Simulation summary

* Zn0.4375Cd0.5625Se/Hg0.5Zn0.0625Mg0.4375Se on InP(001): HSE06 + spin-orbit coupling conduction band offset (Hg0.5Zn0.0625Mg0.4375Se relative to Zn0.4375Cd0.5625Se) -0.359 eV, valence band offset (Zn0.4375Cd0.5625Se relative to Hg0.5Zn0.0625Mg0.4375Se) -0.0403 eV, calculated bandgap of Zn0.4375Cd0.5625Se 1.68 eV, calculated bandgap of Hg0.5Zn0.0625Mg0.4375Se 1.29 eV